DFT results

DFT (LDA) predicts that tetradymite (Te2Bi2S) has a unit cell volume (hexagonal axes) of 452.2 Å³ and a number of atoms in the cell of 15.
SevenNet-0 (machine-learned potential) predicts that GeTi2O6 (C2) has a unit cell volume (18 atoms) of 331.1 Å³.
SCAN+rVV10 predicts that β-mercury sulfide (F-43m) has a unit cell volume (8 atoms) of 203.7 Å³.
DFT-r2SCAN predicts that Mg4GaGe3 (Pmm2) has a unit cell volume (Z = 1) of 157.6 Å³ and a volume per atom of 19.70 Å³.
MS-PBEl gives hafnium monosulfide (HfS) (P63/mmc) a unit cell volume (Z = 2) of 67.20 Å³.
DFT-r2SCAN predicts that UO3 (Fm-3m) has a unit cell volume (16 atoms) of 154.4 Å³.
DFT-HSE06 gives Pb3SnSe4 (R-3m) a unit cell volume (hexagonal axes, 24 atoms) of 692.4 Å³ and a volume per atom of 28.85 Å³.
DFT-r2SCAN predicts that MgLaNi2Ga2 (C2/m) has a unit cell volume of 216.2 Å³ and a number of atoms in the cell of 12.
DFT-PBEsol predicts that Zr2TaC2N (P3m1) has a unit cell volume (6 atoms) of 71.12 Å³ and a volume per atom of 11.85 Å³.
PBE0 gives β-AgI (P63mc) a unit cell volume (Z = 2) of 144.9 Å³ and a volume per atom of 36.23 Å³.
DFT-r2SCAN gives Ti3CN2 (Cmcm) a unit cell volume of 232.3 Å³ and a number of atoms in the cell of 24.
PET-OMAD-S (machine-learned potential) gives TaNbC2 (P4/mmm) a unit cell volume of 43.92 Å³ and a number of formula units Z of 1.
DFT-PBEsol gives Mg3CdSSeTe2 (Pmm2) (remark: doubtful) a unit cell volume of 231.5 Å³ and a number of formula units Z of 1.
DFT-r2SCAN predicts that HfRuSi (P-62m) has a unit cell volume (9 atoms) of 139.6 Å³.
DFT (LDA) gives Ga3As2Sb (I-4m2) a unit cell volume (12 atoms) of 288.6 Å³.
r2SCAN+rVV10 predicts that Li3Mg (Pmm2) has a unit cell volume of 82.60 Å³ and a number of atoms in the cell of 4.
DFT-r2SCAN gives V3AsN (Cmcm) a unit cell volume (Z = 4) of 242.8 Å³.
PBE+D3(BJ) predicts that 1T-PtSe2 (P-3m1) has a unit cell volume of 59.25 Å³ and a number of formula units Z of 1.
r2SCAN+rVV10+SOC gives ZnMoS4 (P2/c) a unit cell volume (12 atoms) of 244.3 Å³ and a volume per atom of 20.36 Å³.
DFT (LDA) gives AuSn (P21/m) a unit cell volume (4 atoms) of 84.22 Å³.
PBE+D3(BJ) gives Bi2Te2Se (R-3m) a unit cell volume (hexagonal axes) of 473.1 Å³ and a number of atoms in the cell of 15.
DFT-r2SCAN predicts that KAg2F6 (P4/m) has a unit cell volume (18 atoms) of 302.8 Å³.
r2SCAN+rVV10 gives Y3NTe3 (Pnma) a unit cell volume of 766.1 Å³ and a number of formula units Z of 4.
PET-OMAD-S (machine-learned potential) gives HgZn3Te4 (Amm2) a unit cell volume (16 atoms) of 473.4 Å³.